Formula  Space group  Case  Functional  Remark  Interstitial sulfur binding energy [eV]
Nb₂Mo₂AlC₃  #194  sulfur interstitial  DFT-r2SCAN  for that concentration alone, with the framework broken  0.28